Simulation summary

cubic GeTe [Fm-3m] | HSE06 | computed smallest valence-to-conduction band separation at the same k-point: 0.42 eV
Cs2CaSnTe4 [I-42m] | HSE06 | computed smallest valence-to-conduction band separation at the same k-point: 2.22 eV
La3GaO6 [R-3] | HSE06 | computed smallest valence-to-conduction band separation at the same k-point: 5.70 eV | ρ: 6.59 g cm⁻³ | E_compound − E_competing phases: 182 meV per atom
Pb2ZnTeO6 [R3] | HSE06 | computed smallest valence-to-conduction band separation at the same k-point: 3.40 eV